Computed values

Task: estimate the r²SCAN+rVV10 result for amorphous Al55Hf24Si21 oxynitride with 28% N (remark: a learned potential made the glass).
Answer: harmonic heat capacity (500 K) 0.601 J/(g K) and harmonic heat capacity (600 K) 0.633 J/(g K)

Task: estimate the r²SCAN+rVV10 and r²SCAN result for Al2Cu2Te3S in C2.
Answer: largest longitudinal e 0.10 C/m², largest longitudinal d 1.2 pC/N, largest shear d 1.8 pC/N, size of hydrostatic d 0.9 pC/N, largest longitudinal g 14.4 mV m/N and largest thickness coupling k2 0.1 %

Task: estimate the r²SCAN + SOC result for p-type conduction in AlAgTeS in I2_12_12_1.
Answer: highest power factor over relaxation time (with a coefficient of at least 100 microvolt per K, 300 K) 17 ×10¹⁰ W/(m K² s)

Task: estimate the r²SCAN result for In2Pd4MgSc in R-3m.
Answer: resistivity times mean free path along worst axis 18.9 ×10⁻¹⁶ Ω m²

Task: estimate the HSE06 result for Mo3LiCsO10 in Pnma.
Answer: calculated band gap 4.17 eV

Task: estimate the r²SCAN+U result for Mn9Al2Si8O32H8 in P-1.
Answer: magnetisation 0.095 T

Task: estimate the r²SCAN result for CuK3O2 in P4_12_12.
Answer: mean Bader charge (K) 0.79 e, mean Bader charge (Cu) 0.33 e and mean Bader charge (O) -1.35 e

Q: What does r²SCAN give for Ru6YAs4 in P-6m2?
A: The field gradient Vzz (Y) is -2.59 ×10²¹ V/m² and the field gradient's asymmetry (Y) is 0.00.

Task: estimate the r²SCAN shifted to the HSE06 gap result for MnAgS2 in P-1.
Answer: calculated onset above band gap 0.83 eV, onset of direct absorption at 10 per μm 1.66 eV, direct absorption at 589 nm 36 per μm and efficiency of an ideal solar cell 0.5 μm thick by direct absorption 10.0 %

Q: What does r²SCAN+U give for LiMnSO4F in P-1?
A: The distance to the next valence band of its spin is 0.03 eV.

Task: estimate the r²SCAN + SOC result for InN in F-43m (remark: The undoped crystal's own electrons and holes change the coefficient by 10 μV/K or more up to 10²⁰ per cm³ at 300 K, up to 10²⁰ at 600 K and up to 10²⁰ at 900 K, and the second set's often at heavier doping and lower temperature too. Those values, of which some even have their sign reversed, hang on the gap, and on giving electrons and holes the same relaxation time. r2SCAN can close a real gap. HSE06 gives these bands a gap of 0.48 eV).
Answer: undoped conductivity over relaxation time (300 K) 0.72 ×10¹⁸ per Ω m s, undoped conductivity over relaxation time (600 K) 2.0 ×10¹⁸ per Ω m s and undoped conductivity over relaxation time (900 K) 3.7 ×10¹⁸ per Ω m s

Q: What does r²SCAN+rVV10 give for copper(II) thiocyanate in P-1?
A: The elastic constant (C24) is 4.1 GPa, the elastic constant (C25) is 0.2 GPa, the elastic constant (C26) is 26.3 GPa, the elastic constant (C34) is -0.4 GPa, the elastic constant (C35) is -2.0 GPa and the elastic constant (C36) is -0.1 GPa.

Q: What does r²SCAN + SOC give for In2Pt3 in P6_3/mmc (remark: The undoped crystal's own electrons and holes change the coefficient by 10 μV/K or more up to 10²¹ per cm³ at 300 K, up to 10²¹ at 600 K and up to 10²¹ at 900 K, and the second set's often at heavier doping and lower temperature too. Those values, of which some even have their sign reversed, hang on the overlap, and on giving electrons and holes the same relaxation time)?
A: The undoped Seebeck coefficient (300 K) is 3 μV/K, the undoped Seebeck coefficient (600 K) is 0 μV/K and the undoped Seebeck coefficient (900 K) is -8 μV/K.

Q: What does r²SCAN+U and HSE06 give for kosmochlor (CrNaSi2O6)?
A: The highest polar longitudinal frequency is 1175 cm-1.

Task: estimate the PBEsol + SOC result for C49 hafnium digermanide.
Answer: plasma energy 3.4 eV, root mean square Fermi speed 0.51 ×10⁶ m/s, states of both spins at Fermi level 0.30 per eV per atom, electron phonon coupling lambda 0.35, transport electron phonon coupling 0.36 and phonon energy below which half of the transport coupling lies 16 meV

Task: estimate the HSE06 + SOC result for GaCd2CuS4 in Cm.
Answer: undoped conductivity over relaxation time (600 K) 9.5e-05 ×10¹⁸ per Ω m s and undoped conductivity over relaxation time (900 K) 0.0067 ×10¹⁸ per Ω m s

Task: estimate the r²SCAN result for NiIr2 in C2/m.
Answer: elastic constant (C44) 140 GPa, elastic constant (C55) 116 GPa, elastic constant (C66) 115 GPa, elastic constant (C15) -45.1 GPa, elastic constant (C25) -14.1 GPa and elastic constant (C35) 9.5 GPa

Q: What does r²SCAN give for Pd2LaSb in R-3m?
A: The reflectance (450 nm) is 33 %, the reflectance (550 nm) is 32 %, the reflectance (633 nm) is 48 % and the reflectance (650 nm) is 51 %.

Task: estimate the r²SCAN result for RhNiSc3 in P2_1/m.
Answer: interband ε2 (3 eV) 13 and interband ε2 (5 eV) 6.8

Q: What does r²SCAN give for Al3Ga3Ti2 in Pmmm (remark: metallic, and in good metals electrons carry most of the heat)?
A: The bulk over shear modulus is 1.88, the longitudinal sound speed is 6.08 km/s, the transverse sound speed is 3.39 km/s, the mean sound speed is 3.78 km/s, the Debye temperature is 453 K and the minimum lattice thermal conductivity is 1.2 W/(m K).

Q: What does r²SCAN give for Zr4CaO9 in C2/m?
A: The hydrostatic bulk modulus is 151 GPa.

Q: What does r²SCAN give for Y3S3Cl in Pm-3m?
A: The contrast of the reflectance between polarisations at 633 nm is 0 points, the mean ε2 of the transitions between bands from 800 to 2500 nm is 1.6, the mean absorption of a small sphere in water from 700 to 1350 nm is 38.0 μm² per μm³ and the mean absorption of a small sphere in water from 400 to 700 nm is 12.1 μm² per μm³.

Task: estimate the r²SCAN result for holmium(III) sulfide in Pnma.
Answer: vibrational free energy (50 K) 35 meV/atom, vibrational free energy (100 K) 31 meV/atom, vibrational free energy (200 K) 14 meV/atom, vibrational free energy (298 K) -14 meV/atom, vibrational free energy (600 K) -141 meV/atom and vibrational free energy (1000 K) -368 meV/atom

Task: estimate the MACE-MPA-0 (machine-learned potential) result for KCsAsH in P3m1.
Answer: lowest optical phonon at the zone centre (negative if imaginary) 42.89 cm⁻¹